At the r2SCAN+rVV10 level, TlS (Cmce) shows a net magnetic moment μ of 0.00 Bohr magnetons per atom.
Experimentally, NiAl (Pm-3m) has a density of 5.86 g/cm³. At the GGA-PBEsol level, NiAl (No. 164) shows a ρ_calc of 5.635 g/cm3, a ⟨dNN⟩ of 2.401 angstrom, a lattice parameter a of 2.717 angstrom, a c-axis length of 7.901 angstrom and a mean distance d_avg of the 12 nearest atoms from the Al site of 2.663 angstrom.